Computed values

HISS predicts that hexagonal Gd2O2S [P-3m1] has a volume of the conventional unit cell (5 atoms) of 85.44 Å³ and a volume per atom of 17.09 Å³.

PBE gives GeSi9 [R3m] a volume of the conventional unit cell (hexagonal axes) of 621.6 Å³ and a number of atoms in the cell of 30.

PBE gives BaCuSb2 [I4/mmm] a volume of the conventional unit cell of 469.0 Å³ and a number of atoms in the cell of 16.

PBE gives AgAlO2 [R3m] a volume of the conventional unit cell (hexagonal axes, Z = 3) of 133.2 Å³ and a volume per atom of 11.10 Å³.

PBEsol gives AgZnN [F-43m] a volume of the conventional unit cell of 157.0 Å³ and a number of atoms in the cell of 12.

r2SCAN predicts that Sr2SiO4 [Pna21] has a volume of the conventional unit cell of 783.4 Å³, a number of atoms in the cell of 56 and a volume per atom of 13.99 Å³.

r2SCAN gives NbPS [Immm] a volume of the conventional unit cell of 196.2 Å³, a number of atoms in the cell of 12 and a volume per atom of 16.35 Å³.

SevenNet-l3i5 (machine-learned potential) predicts that Sn2Ge3 [Imm2] has a volume of the conventional unit cell (20 atoms) of 562.0 Å³.

optB88-vdW gives NiAs-type SnCu a volume of the conventional unit cell of 81.91 Å³, a number of formula units Z of 2 and a volume per atom of 20.48 Å³.

r2SCAN predicts that Cs2WO3 [P-62c] has a volume of the conventional unit cell of 345.6 Å³ and a number of formula units Z of 2.

r2SCAN gives SrFe(CN)4 [C2/m] a volume of the conventional unit cell of 354.0 Å³ and a number of atoms in the cell of 20.

r²SCAN+D3(BJ) predicts that MgLa2SnO6 [R-3] has a volume of the conventional unit cell (hexagonal axes) of 382.6 Å³ and a number of atoms in the cell of 30.